DFT results

- tetragonal magnesium fluoride, V_{F} defect: HSE zero-phonon transition energy for hole capture by the q = 0 defect 7.05 eV, Franck–Condon relaxation energy on hole trapping by the 0 charge state 2.17 eV, average phonon energy for hole capture in charge state 0 52 meV, Huang–Rhys factor S (lower bound, hole capture, q = 0) 41.8, classical activation barrier to radiationless hole capture at a centre of charge 0 2.75 eV, luminescence band maximum for radiative capture of a hole by the defect with charge 0 4.88 eV
- Ga₅Al₃AsSb₇ in No. 25: DFT-LDA E_f -0.16 eV atom⁻¹
- cubic TaRuSb(110) deposited on cubic gadolinium titanate (110): r2SCAN+rVV10 separation work 1.19 J/m², shortest nearest-neighbour distance across the interface 1.96 Å, interface dipole potential 1.51 eV
- CdReO₄F in No. 12: r²SCAN fluorine electric field gradient (V_zz) -6.52 ×10²¹ V/m², asymmetry parameter η of the F EFG tensor 0.55
- BaYCuSe3 in Cmcm: r²SCAN computed largest E_g near the Fermi energy 1.239 eV, computed energy separation between the highest filled and lowest empty states 1.239 eV
- Mo₃SCl₇ in No. 156: r2SCAN+U+rVV10 shifted to the HSE06 gap computed absorption threshold measured from the band-gap energy 0.68 eV, lowest photon energy with direct absorption coefficient α_dir ≥ 10 μm⁻¹ 3.62 eV, α at 589 nm (direct transitions only) 0.00 per μm, ideal solar cell efficiency η (thickness L = 0.5 μm, direct absorption) 3.6 %
- IrCuZn2 in Cmmm: r²SCAN ρλ along the worst axis 18.6 ×10⁻¹⁶ Ω m²
- Fe₂SBr₂ in No. 22: r2SCAN+rVV10 maximum local magnetic moment 3.23 μ_B, saturation magnetization 0.00 T, E(lowest non-FM order) − E(FM) -164 meV per magnetic atom